β-gold monoselenide (C2/m) was studied in rev-vdW-DF2, where its cell volume equals 187.0 Å³ and its number of formula units Z equals 4. Within MACE-MPA-0 (machine-learned potential), intermetallic TiRh<sub>2</sub>Al (P4/mmm) is found to have a conventional cell volume (Z = 1) of 56.79 Å³ and a volume per atom of 14.20 Å³. Be<sub>3</sub>AlH<sub>9</sub> (beryllium aluminum hydride) (Cc) was studied in r2SCAN, where its conventional cell volume (52 atoms) equals 439.4 Å³ and its volume per atom equals 8.450 Å³. W<sub>2</sub>AlN<sub>3</sub> (tungsten aluminum nitride) (P-6m2) was studied in SevenNet-0 (machine-learned potential), where its unit cell volume (6 atoms) equals 59.51 Å³ and its volume per atom equals 9.918 Å³. Within PET-OMAD-S+D3(BJ) (machine-learned potential), ScI<sub>3</sub> (scandium iodide) (P-31m) is found to have a unit cell volume of 266.5 Å³, a number of atoms in the cell of 8 and a volume per atom of 33.31 Å³. B3 beryllium sulfide was studied in PBEsol+D3(BJ), where its unit-cell volume (8 atoms) equals 111.1 Å³. InTe (indium monotelluride) (P-3m1) was studied in LDA, where its cell volume (Z = 2) equals 131.9 Å³. Zn3AsTe2 (P1) was studied in r²SCAN+rVV10, where its volume of the unit cell (12 atoms) equals 301.2 Å³.